Simulation summary

When triclinic Sn3ZnCuP5 (space group P1) is calculated with r2SCAN+rVV10, the volume of the conventional unit cell (Z = 1) is 224.0 Å³. When CdI2-type ZrSe2 is calculated with vdW-DF3-opt2, the volume of the conventional unit cell (3 atoms) is 74.64 Å³. We ran rVV10 on monoclinic C6H12N2Te4Sn (space group C2/c) and found that its volume of the conventional unit cell (Z = 4) is 1490 Å³. When rhombohedral GaSc4Y2N7 (space group R3m) is calculated with PET-OMat-S (machine-learned potential), the volume of the conventional unit cell (hexagonal axes, 42 atoms) is 511.2 Å³ and the volume per atom is 12.17 Å³. We ran PET-MAD-S 1.6 (machine-learned potential) on rhombohedral AlIn6As6P (space group R3m) and found that its volume of the conventional unit cell (hexagonal axes) is 1142 Å³ and its number of atoms in the cell is 42. We ran PET-OMat-S (machine-learned potential) on orthorhombic FeUS3 (space group Cmcm) and found that its volume of the conventional unit cell (20 atoms) is 333.3 Å³. We ran DFT (PBEsol) on tetragonal CaMgGe2P4 (space group I-4) and found that its volume of the conventional unit cell is 354.2 Å³ and its number of atoms in the cell is 16. We ran r2SCAN+rVV10 on YBiIrSe5 (space group P21/m) and found that its volume of the conventional unit cell (Z = 8) is 1636 Å³. We ran r2SCAN meta-GGA on rhombohedral VNiCo4S8 (space group R3m) and found that its volume of the conventional unit cell (hexagonal axes) is 631.9 Å³ and its number of formula units Z is 3. We ran r2SCAN+U+rVV10 on monoclinic V2Li7O2Br9 (space group C2/m) and found that its volume of the conventional unit cell (Z = 2) is 777.6 Å³. We ran DFT (PBEsol) on monoclinic Cd5STe4 (space group C2/m) and found that its volume of the conventional unit cell is 514.1 Å³ and its number of atoms in the cell is 20. We ran r2SCAN meta-GGA on hexagonal InNiBa (space group P-6m2) and found that its volume of the conventional unit cell (Z = 1) is 86.58 Å³.